Calculated properties

crystal & symmetry & functional & result \\
\hline
K2AgIrH6 & P-3m1 & TPSS & cell volume 156.7 Å³; number of formula units Z 1 \\
fluorite-type CoSi2 & Fm-3m & r2SCAN & cell volume (12 atoms) 151.6 Å³; volume per atom 12.63 Å³ \\
perovskite BaUS3 & - & r2SCAN+rVV10 & cell volume (20 atoms) 561.6 Å³; volume per atom 28.08 Å³ \\
LaCuAs & P63/mmc & r2SCAN & cell volume 128.9 Å³; number of formula units Z 2 \\
Mg3HgZn12Te16 & I-4m2 & HSEsol & cell volume (64 atoms) 1869 Å³ \\
hexagonal PtPb & - & PBEsol & cell volume 87.78 Å³; number of atoms in the cell 4 \\
TaNbFe & Imma & SG4 & cell volume (Z = 4) 183.0 Å³ \\
Hf4ON & Cmmm & PBEsol & cell volume (12 atoms) 181.0 Å³ \\